Calculated properties

CdSiAsN (I212121) by PBEsol -> volume of the conventional unit cell (Z = 4) 277.3 Å³, volume per atom 17.33 Å³
Mg6AgGa (I4/mmm) by r2SCAN -> volume of the conventional unit cell 328.0 Å³, number of atoms in the cell 16, volume per atom 20.50 Å³
Hf2FeIn (P4/mmm) by r2SCAN -> volume of the conventional unit cell 73.84 Å³, number of formula units Z 1, volume per atom 18.46 Å³
Ag3SO4F (P-43m) by PBEsol -> volume of the conventional unit cell (9 atoms) 121.5 Å³
ScBe4C2N (R-3m) by r2SCAN -> volume of the conventional unit cell (hexagonal axes, Z = 3) 196.1 Å³
CsK2As7P4 (P1) by r2SCAN+rVV10 -> volume of the conventional unit cell 421.3 Å³, number of atoms in the cell 14
Pd8Ag3 (C2/m) by SevenNet-0 (machine-learned potential) -> volume of the conventional unit cell 354.6 Å³, number of atoms in the cell 22
Be2Si2AsP3 (C2) by r2SCANh -> volume of the conventional unit cell 274.2 Å³, number of formula units Z 2
Lu2Mo4O15 (P21/c) by r2SCAN -> volume of the conventional unit cell 646.8 Å³, number of formula units Z 2, volume per atom 15.40 Å³
PdZn3 (P63/mmc) by OFR2 -> volume of the conventional unit cell (8 atoms) 109.3 Å³, volume per atom 13.66 Å³
Sc3ZrRu4 (C2/m) by MACE-MPA-0 (machine-learned potential) -> volume of the conventional unit cell (Z = 4) 539.6 Å³, volume per atom 16.86 Å³
LiGeClF2 (P21/m) by r2SCAN+rVV10 -> volume of the conventional unit cell (10 atoms) 165.4 Å³
Tl3PO3S (R-3) by r2SCAN+rVV10 -> volume of the conventional unit cell (hexagonal axes) 989.8 Å³, number of atoms in the cell 48, volume per atom 20.62 Å³
SiO2 (silicon dioxide) (I-4) by r2SCAN -> volume of the conventional unit cell 382.2 Å³, number of formula units Z 8
Ru6MoSi6 (P6/mmm) by r2SCAN -> volume of the conventional unit cell (Z = 1) 182.4 Å³
NaNCO (R-3) by r2SCAN+D3(BJ) -> volume of the conventional unit cell (hexagonal axes, Z = 18) 1234 Å³